First-principles data

Calculations on Ga2AgY2 (P4/mbm, tetragonal) with r²SCAN yield an E_hull of 44 meV per atom, an E_coh of 3.96 eV per atom, a N(EF) of 0.66 per eV per atom, an unrenormalised electronic heat capacity coefficient of 7.80 mJ/(mol K²) and a D_calc of 6.43 g cm⁻³.

With PBEsol+DMFT, we obtain for Ir3Fe (Cmcm) (+2% biaxial strain in the (001) plane, other dimensions held) a Sommerfeld coefficient of 21.472 mJ/(mol K²).

With r²SCAN, we obtain for Sc3Te (Pnma) an E_hull of 50 meV per atom, an E_coh of 4.24 eV per atom, a N(EF) of 0.39 per eV per atom, an unrenormalised electronic heat capacity coefficient of 3.64 mJ/(mol K²), a D_calc of 4.49 g cm⁻³ and a formation energy with SOC of -0.642 eV per atom.

With r²SCAN, we obtain for Ga5Ni6Mg (Cmmm, orthorhombic) an E_hull of 26 meV per atom, an E_coh of 4.01 eV per atom, a N(EF) of 0.43 per eV per atom, an unrenormalised electronic heat capacity coefficient of 12.1 mJ/(mol K²) and a D_calc of 8.26 g cm⁻³.

With r2SCAN+U+rVV10, we obtain for NiBr2 (R-3m, rhombohedral) a vibrational entropy S_vib at T = 50 K of 12.9 J/(mol K), a vibrational entropy S_vib at T = 100 K of 40.8 J/(mol K), a vibrational entropy S_vib at T = 200 K of 83.7 J/(mol K), a vibrational entropy S_vib at T = 298 K of 111.6 J/(mol K), a vibrational entropy S_vib at T = 600 K of 162.9 J/(mol K) and a vibrational entropy S_vib at T = 1000 K of 200.7 J/(mol K). In the lab, it shows a standard entropy of 122 J/(mol K).

With r2SCAN+U, we obtain for In2MnSbO8 (Cmmm, orthorhombic) an E_hull of 147 meV per atom, a N(EF) of 0.17 per eV per atom, an unrenormalised electronic heat capacity coefficient of 4.9 mJ/(mol K²), a D_calc of 6.27 g cm⁻³ and a formation energy with SOC of -1.634 eV per atom.

With r²SCAN, we obtain for AuPd4Ti4 (I4/mmm, tetragonal) an E_hull of 92 meV per atom, an E_coh of 4.77 eV per atom, a N(EF) of 0.90 per eV per atom, an unrenormalised electronic heat capacity coefficient of 18.99 mJ/(mol K²), a D_calc of 9.60 g cm⁻³ and a formation energy with SOC of -0.495 eV per atom.

Calculations on Ti2AlC MAX phase (P63/mmc) (+4.5% biaxial strain in the (10-10) plane, other dimensions held) with PBEsol+DMFT yield a Sommerfeld coefficient of 3.468 mJ/(mol K²). When unstrained Ti2AlC (MAX phase, P63/mmc) is measured, the Sommerfeld coefficient is 4.6 mJ/(mol K²) (low-temperature heat capacity).

With r²SCAN, we obtain for ordered Ni3As0.5P0.5 (Amm2, orthorhombic) an E_hull of 76 meV per atom, an E_coh of 4.51 eV per atom, a N(EF) of 0.71 per eV per atom, an unrenormalised electronic heat capacity coefficient of 6.68 mJ/(mol K²) and a D_calc of 8.59 g cm⁻³.

With r²SCAN, we obtain for AuPdCa2As2 (P-6m2, hexagonal) an E_hull of 0.0 meV per atom, an E_coh of 3.93 eV per atom, a N(EF) of 0.21 per eV per atom, an unrenormalised electronic heat capacity coefficient of 3.00 mJ/(mol K²), a D_calc of 6.72 g cm⁻³ and a formation energy with SOC of -1.032 eV per atom.

With r²SCAN, we obtain for Al2NiTi3N (Fd-3m, cubic) an E_hull of 0.0 meV per atom, an E_coh of 5.42 eV per atom, a N(EF) of 0.30 per eV per atom, an unrenormalised electronic heat capacity coefficient of 5.04 mJ/(mol K²) and a D_calc of 4.95 g cm⁻³.

With r²SCAN, we obtain for TaTi4B6 (Cmmm, orthorhombic) an E_hull of 41 meV per atom, an E_coh of 6.73 eV per atom, a N(EF) of 0.41 per eV per atom, an unrenormalised electronic heat capacity coefficient of 10.6 mJ/(mol K²), a D_calc of 6.52 g cm⁻³ and a formation energy with SOC of -0.921 eV per atom.

Calculations on PtMgTe2 (Immm, orthorhombic) with r2SCAN+rVV10 yield an E_hull of 111 meV per atom, an E_coh of 3.84 eV per atom, a N(EF) of 0.12 per eV per atom, an unrenormalised electronic heat capacity coefficient of 1.12 mJ/(mol K²), a D_calc of 7.33 g cm⁻³ and a formation energy with SOC of -0.575 eV per atom.

Calculations on Mo4VTi3 (Immm, orthorhombic) with r²SCAN yield an E_hull of 57 meV per atom, an E_coh of 5.22 eV per atom, a N(EF) of 1.16 per eV per atom, an unrenormalised electronic heat capacity coefficient of 21.76 mJ/(mol K²) and a D_calc of 7.77 g cm⁻³.

With r²SCAN, we obtain for Ru4TmB4 (I4_1/acd, tetragonal) an E_hull of 0.0 meV per atom, a N(EF) of 0.77 per eV per atom, an unrenormalised electronic heat capacity coefficient of 16.38 mJ/(mol K²) and a D_calc of 9.96 g cm⁻³.

Calculations on Al3NiCa3Ge2 (P-62m, hexagonal) with r²SCAN yield an E_hull of 66 meV per atom, an E_coh of 3.84 eV per atom, a N(EF) of 0.32 per eV per atom, an unrenormalised electronic heat capacity coefficient of 6.84 mJ/(mol K²) and a D_calc of 3.77 g cm⁻³.

With r²SCAN, we obtain for AuLa2Ge2 (C2/m, monoclinic) an E_hull of 43 meV per atom, an E_coh of 4.73 eV per atom, a N(EF) of 0.35 per eV per atom, an unrenormalised electronic heat capacity coefficient of 4.10 mJ/(mol K²), a D_calc of 8.14 g cm⁻³ and a formation energy with SOC of -0.933 eV per atom.

Calculations on the (110) surface of TiTaIr2 (P4/mmm) (4.1 Å film) with PBEsol+DMFT yield a Sommerfeld coefficient of 11.528 mJ/(mol K²).

Calculations on Ga2RhHf6 (P-62m, hexagonal) with r²SCAN yield an E_hull of 23 meV per atom, an E_coh of 5.98 eV per atom, a N(EF) of 0.97 per eV per atom, an unrenormalised electronic heat capacity coefficient of 20.61 mJ/(mol K²), a D_calc of 12.34 g cm⁻³ and a formation energy with SOC of -0.504 eV per atom.

With r²SCAN, we obtain for Al4Ga3AuCa2 (P-4m2, tetragonal) an E_hull of 56 meV per atom, an E_coh of 3.50 eV per atom, a N(EF) of 0.21 per eV per atom, an unrenormalised electronic heat capacity coefficient of 5.0 mJ/(mol K²), a D_calc of 4.97 g cm⁻³ and a formation energy with SOC of -0.462 eV per atom.

Calculations on ZnIr2Sc (P4/mmm, tetragonal) with r²SCAN yield an E_hull of 25 meV per atom, an E_coh of 5.62 eV per atom, a N(EF) of 0.30 per eV per atom, an unrenormalised electronic heat capacity coefficient of 2.80 mJ/(mol K²), a D_calc of 13.68 g cm⁻³ and a formation energy with SOC of -0.665 eV per atom.

With r2SCAN+rVV10, we obtain for HgCs2Cl (Cmcm, orthorhombic) an E_hull of 56 meV per atom, an E_coh of 2.14 eV per atom, a N(EF) of 0.60 per eV per atom, an unrenormalised electronic heat capacity coefficient of 5.68 mJ/(mol K²), a D_calc of 4.63 g cm⁻³ and a formation energy with SOC of -1.247 eV per atom.

Calculations on AlCu7Se8 (C2, monoclinic) with r²SCAN yield an E_hull of 7 meV per atom, an E_coh of 3.53 eV per atom, a N(EF) of 0.69 per eV per atom, an unrenormalised electronic heat capacity coefficient of 25.9 mJ/(mol K²) and a D_calc of 5.58 g cm⁻³.

With PBEsol+DMFT, we obtain for CuAl2-type Zr2Fe a Sommerfeld coefficient of 7.512 mJ/(mol K²).